Calculated properties

PBE run on triclinic sodium ferrate(IV) (Na₄FeO₄) (P1̄) finished: total magnetic moment = 0.00 μB per formula unit
PBE run on trigonal Mn₂SSe (P3m1) (remark: not the ground state) finished: total magnetic moment = 9.88 μB per formula unit
WC run on hexagonal VMnFe₄ (P6̄m2) (remark: doubtful; another spin order may be lower) finished: total magnetic moment = 6.97 μB per formula unit
r2SCAN run on cubic Nb₄Ga₂C (Fd3̄m) finished: total magnetic moment = 0.00 μB per formula unit
r2SCAN run on orthorhombic CuAuWTe₄ (Ama2) finished: total magnetic moment = 0.00 μB per formula unit
r2SCAN run on rhombohedral Rb₂PbRh₃F₁₂ (R3̄m) finished: total magnetic moment = 1.00 μB per formula unit
r2SCAN run on rhombohedral Zr₄SnB₂N₂ (R3m) finished: total magnetic moment = 0.00 μB per formula unit
r2SCAN run on Fe3Rh3Sn2 (Pmmm) finished: total magnetic moment = 0.00 μB per formula unit
HSE06 run on rhombohedral Mg₃MoO₆ (R3) finished: total magnetic moment = 0.00 μB per formula unit
PBE run on W5FeB4 (P4/m) finished: total magnetic moment = 1.85 μB per formula unit
rev-vdW-DF2 run on rhombohedral SmBr₂F (R3m) (remark: 4f moments left out) finished: total magnetic moment = 0.00 μB per formula unit
optB86b-vdW run on MoBr3 (Pmmn) (remark: in its own antiferromagnetic order) finished: total magnetic moment = 0.00 μB per formula unit
HISS run on tetragonal MnCo₂In₃ (P4/mmm) (remark: doubtful: it relaxed to a cell whose proportions differ from the given one's by over 8%; another spin order may be lower) finished: total magnetic moment = 8.31 μB per formula unit
HSE06 run on triclinic cobalt orthovanadate (Co₃V₂O₈) (P1̄) (remark: another spin order may be lower) finished: total magnetic moment = 9.00 μB per formula unit
PBE run on trigonal LaScRu₄ (P3̄m1) finished: total magnetic moment = 0.00 μB per formula unit
r2SCAN+rVV10 run on ZrSiSe (P4/nmm) finished: total magnetic moment = 0.00 μB per formula unit
HSE03 run on Ni8Sn (I4/mmm) (remark: doubtful: it relaxed to a cell whose proportions differ from the given one's by over 8%) finished: total magnetic moment = 5.40 μB per formula unit
PBE run on hexagonal FeCuZn₄ (P6/mmm) (remark: another spin order may be lower) finished: total magnetic moment = 2.32 μB per formula unit
r2SCAN run on tetragonal Sc₄Mn₄Si₇ (I4/mmm) finished: total magnetic moment = 0.00 μB per formula unit
r2SCAN+U run on cubic Li₄CrBr₆F (F4̄3m) finished: total magnetic moment = 0.00 μB per formula unit
r2SCAN run on monoclinic NiRhTe₄ (C2/m) finished: total magnetic moment = 0.00 μB per formula unit
PBEsol run on trigonal Re₂SeTe₃ (P3m1) (remark: another spin order may be lower) finished: total magnetic moment = 0.89 μB per formula unit
r2SCAN run on trigonal FeCo₄Si (P3m1) finished: total magnetic moment = 9.65 μB per formula unit
PBEsol run on L12 Fe₃Ge finished: total magnetic moment = 6.27 μB per formula unit
r2SCAN run on rhombohedral La₂PSe (R3̄m) finished: total magnetic moment = 0.00 μB per formula unit
r2SCAN run on Ba3AlO4Cl (I4/mcm) finished: total magnetic moment = 0.00 μB per formula unit
optPBE-vdW run on NiPt2Cu4 (R3m) (remark: another spin order may be lower) finished: total magnetic moment = 0.74 μB per formula unit
r2SCAN run on Ir2AlSi (P4/mmm) finished: total magnetic moment = 0.00 μB per formula unit
r2SCAN+rVV10 run on tetragonal La₅InSe₄ (I4/m) finished: total magnetic moment = 0.00 μB per formula unit
r2SCAN+rVV10 run on tetragonal KCu₂Sb₂ (I4/mmm) finished: total magnetic moment = 0.00 μB per formula unit
r2SCAN run on tetragonal NaAgO (P4₂/ncm) finished: total magnetic moment = 0.00 μB per formula unit
r2SCAN run on hexagonal TiAl₂B₆ (P6/mmm) finished: total magnetic moment = 0.00 μB per formula unit